First-principles data

| crystal | space group | method | result |
|---|---|---|---|
| cubic Lu2ZnS4 | Fd-3m | DFT-r2SCAN | unit cell volume (Z = 8) 1254 Å³ |
| hexagonal PtAl3 | P63/mmc | EAM (force field) | unit cell volume 135.2 Å³; number of formula units Z 2 |